Calculated properties

1. monoclinic Nb<sub>3</sub>VSe<sub>10</sub> (space group Pm): rVV10 electronic density of states near the Fermi level (within about 0.4 eV) 0.269 states/eV per atom
2. orthorhombic Ba<sub>3</sub>VO<sub>6</sub> (space group Cmc2<sub>1</sub>): r²SCAN with the gap of HSE06, with independent particles film extinction coefficient at 248 nm 0.19, index of refraction of the film at 248 nm 2.27
3. tetragonal CaLaIn<sub>6</sub> (space group P4/mmm): r2SCAN V<sub>zz</sub>(Ca) -0.18 ×10²¹ V/m², quadrupole asymmetry parameter for calcium 0.00, Ca NQCC (absolute value) 0.178 MHz, Ca NQR frequency ν<sub>NQR</sub> (highest line) 0.038 MHz, V<sub>zz</sub>(La) 0.84 ×10²¹ V/m², quadrupole asymmetry parameter for lanthanum 0.00
4. cubic Ti<sub>3</sub>Ga<sub>2</sub>N (space group P4<sub>1</sub>32), neutral nitrogen vacancy, 24-atom cell: vdW-DF electronic density of states near the Fermi level (within about 0.4 eV) 0.822 states/eV per atom
5. rhombohedral RbBrF<sub>6</sub> (space group R-3m): r2SCAN in-plane (ab) electron effective mass 7.3 m0, electron effective mass along the c axis 3.7 m0
6. monoclinic Co<sub>2</sub>FeNi<sub>6</sub> (space group C2/m): MS-B86bl electronic density of states near the Fermi level (within about 0.2 eV) 0.808 states/eV per atom, electron spin polarization in an energy window around E<sub>F</sub> -64.05 %, highest spin moment of any atom 2.890 μ_B
7. monoclinic Li<sub>6</sub>NICl<sub>2</sub> (space group C2/m): r2SCAN effective electron mass at 6° to the c direction 0.41 m0, electron mass in a direction 6° away from the perpendicular to the b–c plane 0.44 m0, electron mass parallel to the b-axis 0.50 m0
8. orthorhombic PdAuBi (space group Cmcm): r2SCAN single-crystal elastic constant C44 27.0 GPa, single-crystal elastic constant C55 37.9 GPa, single-crystal elastic constant C66 42.8 GPa
9. monoclinic FeCo<sub>2</sub> (space group P2/m): r2SCAN magnetic moment at the Fe site 2.90 μ_B
10. NiAs-type MgTe (space group P6<sub>3</sub>/mmc), +3% shear strain between [1-100] and [11-20]: r²SCAN+D3(BJ)-ATM total (electronic + ionic) dielectric constant 18 [expt.: unstrained MgTe (β, wurtzite, P63mc): static permittivity 6.1]
11. hexagonal LaAgSi (space group P6<sub>3</sub>/mmc): r2SCAN number of electrons in occupied 3p states per Si atom 3.3, mean energy of the filled silicon 3p states measured from the Fermi level -2.06 eV
12. CuScO<sub>2</sub>(11-20)/SrTiO<sub>3</sub>(100) heterointerface: r²SCAN+rVV10 with HSE06 band edges valence band offset ΔE<sub>v</sub> (positive if lower in SrTiO<sub>3</sub>) 0.997 eV, conduction band offset ΔE<sub>c</sub> (positive if lower in SrTiO<sub>3</sub>) 1.31 eV
13. C<sub>49</sub>-TiSi<sub>2</sub>/N-terminated diamond(110): r2SCAN interfacial energy 4.59 J m⁻²
14. cubic MgErNi<sub>4</sub> (space group F-43m): PBEsol magnetization M 0.5 μB per atom
15. rhombohedral Ag<sub>2</sub>F<sub>3</sub> (space group R-3c): HSE06 calculated E<sub>gap</sub> 0.0 eV
16. monoclinic CuZnBr<sub>3</sub> (space group C2/m): r²SCAN+rVV10 formation energy per atom -0.7 eV atom⁻¹
17. monoclinic Na<sub>2</sub>YBiS<sub>4</sub> (space group P2/m): r2SCAN hull distance 1 meV atom⁻¹, cohesion energy 4.06 eV atom⁻¹, ρ 4.20 g cm⁻³, formation energy per atom including spin-orbit coupling -1.465 eV atom⁻¹
18. Ga4Al4TeSe7 (space group P3m1): PET-MAD-S 1.6+D3(BJ) (machine-learned potential) elastic constant C<sub>44</sub> 8.26 GPa, Poisson's ratio (Hill) 0.250
19. tetragonal Ga<sub>2</sub>SiTe (space group I-42d), neutral tellurium vacancy: r²SCAN+rVV10 net magnetic moment of the vacancy supercell relative to the pristine supercell 0.00 μ_B
20. MgLa2FeS6 (space group R-3): PBEsol+DMFT largest lasting magnetic moment of any d shell in the paramagnetic regime 2.186 μ_B, largest unscreened (instantaneous) d-shell local moment 2.520 μ_B
21. SrGa2O4 (space group P21): r2SCAN valence-band separation E<sub>v1</sub> − E<sub>v2</sub> 0.00 eV
22. trigonal Mg<sub>6</sub>PtAg<sub>2</sub> (space group P-3m1): r2SCAN Bader volume averaged over Mg sites 7.9 Å³, Bader volume averaged over Pt sites 36.7 Å³, Bader volume averaged over Ag sites 41.7 Å³
23. half-Heusler TiPtGe: r2SCAN (remark: without LO-TO splitting) maximum zone-center phonon frequency (no LO-TO splitting) 248 1/cm
24. rhombohedral Co<sub>4</sub>GaGe<sub>3</sub> (space group R3): r2SCAN mean atomic volume 12 Å^3/atom
25. spinel Y<sub>2</sub>MgS<sub>4</sub> (space group Fd-3m), sulfur self-interstitial: r²SCAN with HSE06 band edges E<sub>ZPL</sub> (electron capture, initial charge +1) 2.04 eV, reorganisation energy λ for electron capture by a centre of charge +1 0.55 eV, vertical emission energy for radiative electron capture by the +1 state 1.50 eV, emission linewidth at 300 K for electron capture by the +1 charge state 0.42 eV
26. rhombohedral La<sub>2</sub>Rh<sub>3</sub>Ir (space group R-3m): r2SCAN (remark: metallic, and in good metals electrons carry most of the heat) B/G ratio 3.05, longitudinal sound velocity 4.42 km/s, sound velocity v<sub>T</sub> (shear mode) 2.11 km/s, Debye sound velocity v<sub>D</sub> 2.37 km/s, θ<sub>Debye</sub> 266 K, minimum phonon thermal conductivity 0.68 W m⁻¹ K⁻¹
27. (015)-oriented orthorhombic NbPd<sub>2</sub> surface (space group Immm): r2SCAN specific surface energy 2.2 J m⁻²
28. U3CrSb5 (space group P63/mcm): r2SCAN DOS at E<sub>F</sub> with SOC 0.68 per eV per atom
29. orthorhombic Sc<sub>2</sub>CoCuGa<sub>4</sub> (space group Amm2): r2SCAN Cu NQCC (absolute value) 15.7 MHz, Cu NQR frequency ν<sub>NQR</sub> (highest line) 8.03 MHz
30. tetragonal Y<sub>2</sub>Rh<sub>5</sub>Zn<sub>2</sub>In (space group P4/mbm): r2SCAN bare Drude plasma energy 4.20 eV, smallest principal value of unscreened ħω_p 3.15 eV, energy of the lowest plasmon mode 11.70 eV, plasmonic quality factor −ε<sub>1</sub>/ε<sub>2</sub> at 633 nm 0.33, total solar absorptance of an opaque surface 41 %, luminous transmittance of a 10 nm thick film 31 %
31. tetragonal Ba<sub>3</sub>ZrS<sub>5</sub> (space group I4/mcm): r²SCAN+rVV10 number of electrons in occupied 5p states per Ba atom 6.0, centre of gravity of the occupied Ba 5p states with respect to the top of the valence band -12.54 eV, number of electrons in occupied 4d states per Zr atom 2.8, number of electrons in occupied 3p states per S atom 5.1, centre of gravity of the occupied S 3p states with respect to the top of the valence band -2.13 eV
32. Zr2Pd2AlBi (space group I-42d): r2SCAN formation energy per atom -0.7 eV atom⁻¹